Calculated properties

HSE gives F_O in KZr(HPO₄)(PO₄) (P2/c, No. 13) (on the 4g position, fractional coordinates 0.25, 0.29, 0.21) a transition level above valence band (+1/-1) of 4.78 eV and a transition level below conduction band (+1/-1) of 1.40 eV. HSE predicts that Al on Te's site in amorphous TeO2 (mean over sites) (remark: this method failed its lab check; a learned potential made the glass; the carrier often lies away from the defect) has a transition level above valence band (0/-1) of 0.79 eV and a transition level below conduction band (0/-1) of 3.13 eV. r2SCAN with HSE06 band edges gives Oᵢ in Bi₂GeO₅ (Cmc2₁, No. 36) (remark: further charges may be stable) a transition level above valence band (+2/0) of 0.74 eV, a transition level below conduction band (+2/0) of 3.02 eV, a transition level above valence band (0/-2) of 1.32 eV and a transition level below conduction band (0/-2) of 2.44 eV. HSE predicts that Li_Mg in ordered Mg₀.₅Cd₀.₅Te (R3m, No. 160) has a transition level above valence band (0/-1) of 0.11 eV and a transition level below conduction band (0/-1) of 2.11 eV.